Crystal  Space group  Case  Method  Remark  Magnetic moment [μ_B/atom]
Ta  Pm-3n  -  r2SCAN  -  0.0
tetragonal ScZrS  P4/nmm, No. 129  -  r2SCAN  -  0.1
tetragonal Fe6Ga2N  P4/mmm, No. 123  biaxially strained by +2.4% in the (001) plane, cell otherwise fixed  r2SCAN  -  1.7
trigonal CaMn2As2  P-3m1, No. 164  biaxially strained by +3% in the (0001) plane, cell otherwise fixed  r2SCAN+SOC  not the ground state  2.0